First-principles data

Compound  Space group  Theory  Result
Ca2Pd3Sn  R-3m  r2SCAN  absolute value of the nuclear quadrupole coupling constant of palladium 123 MHz; highest Pd NQR frequency 35.9 MHz; electric field gradient V_zz at Sn -2.04 ×10²¹ V/m²; η_Q(Sn) 0.00
Ba2In2Sb2P  No. 2  r2SCAN+rVV10  absolute value of the nuclear quadrupole coupling constant of indium 108 MHz; highest In NQR frequency 18.0 MHz; electric field gradient V_zz at Sb -32.3 ×10²¹ V/m²; η_Q(Sb) 0.65; absolute value of the nuclear quadrupole coupling constant of antimony 424 MHz; highest Sb NQR frequency 119 MHz